r2SCAN+rVV10 run on amorphous Ge–Te (14 at.% Ge and 86 at.% Te) (remark: a learned potential made the glass; this method failed its lab check; its conductivities tend to be low) finished: 600 K thermal conductivity by the Allen-Feldman (AF) method = 0.130 W m-1 K-1
r2SCAN+rVV10 run on amorphous Si-O-N (N/(N+O) = 0.75) (remark: a learned potential made the glass; this method failed its lab check; its conductivities tend to be low) finished: 100 K thermal conductivity by the Allen-Feldman (AF) method = 0.474 W m-1 K-1, 150 K thermal conductivity by the Allen-Feldman (AF) method = 0.768 W m-1 K-1, 200 K thermal conductivity by the Allen-Feldman (AF) method = 0.997 W m-1 K-1, 250 K thermal conductivity by the Allen-Feldman (AF) method = 1.17 W m-1 K-1, 400 K thermal conductivity by the Allen-Feldman (AF) method = 1.48 W m-1 K-1, 500 K thermal conductivity by the Allen-Feldman (AF) method = 1.60 W m-1 K-1